Q: What does HSE03 give for Cu2InN (R-3m)?
A: The cell volume V (hexagonal axes, Z = 3) is 167.0 Å³.

Q: What does DFT-r2SCAN give for NiAgAl (Cmcm) (remark: doubtful: it relaxed to a cell whose proportions differ from the given one's by over 8%)?
A: The cell volume V is 172.5 Å³ and the number of atoms in the cell is 12.

Task: estimate the DFT-r2SCAN result for InWN3 (P1).
Answer: cell volume V (75 atoms) 1480 Å³

Task: estimate the DFT-r2SCAN result for Ti3Al (P63/mmc).
Answer: cell volume V (8 atoms) 132.4 Å³

Q: What does PET-MAD-S 1.6+D3(BJ) (machine-learned potential) give for GaAl2P3 (P3m1)?
A: The cell volume V is 120.8 Å³ and the number of atoms in the cell is 6.

Q: What does GFN1-xTB (tight binding) give for TiV2WN4 (Pmm2)?
A: The cell volume V (Z = 1) is 64.85 Å³.

Task: estimate the DFT-r2SCAN result for Sc10In3Sb3 (P-62m).
Answer: cell volume V 373.4 Å³, number of formula units Z 1 and volume per atom 23.34 Å³

Task: estimate the DFT-PBEsol result for Y3Si2Cl (P-3m1).
Answer: cell volume V 140.9 Å³, number of formula units Z 1 and volume per atom 23.48 Å³

Q: What does DFT-r2SCAN give for Sc4Zr3O12 (R-3)?
A: The cell volume V (hexagonal axes) is 686.9 Å³ and the number of formula units Z is 3.

Q: What does DFT-r2SCAN give for AuCuSnBi (P3m1)?
A: The cell volume V (Z = 1) is 88.93 Å³.

Q: What does PET-OMAD-S+D3(BJ) (machine-learned potential) give for HgZn3S3Te (P3m1)?
A: The cell volume V is 172.8 Å³, the number of formula units Z is 1 and the volume per atom is 21.60 Å³.

Q: What does PET-OMat-S (machine-learned potential) give for Au2Ag7 (P-62m)?
A: The cell volume V (Z = 1) is 162.0 Å³.

Q: What does GFN1-xTB (tight binding) give for Ti3NbN4 (P4/mmm)?
A: The cell volume V (8 atoms) is 68.35 Å³.

Q: What does r²SCAN+rVV10 give for La8Bi3As3 (C2)?
A: The cell volume V (Z = 2) is 862.7 Å³ and the volume per atom is 30.81 Å³.

Q: What does SevenNet-l3i5 (machine-learned potential) give for Sc2FeCo3 (R-3m)?
A: The cell volume V (hexagonal axes, Z = 3) is 246.3 Å³.

Q: What does SevenNet-0 (machine-learned potential) give for PbSn3Se8 (Cmmm) (remark: doubtful: it relaxed to a cell whose proportions differ from the given one's by over 8%)?
A: The cell volume V is 746.0 Å³ and the number of formula units Z is 2.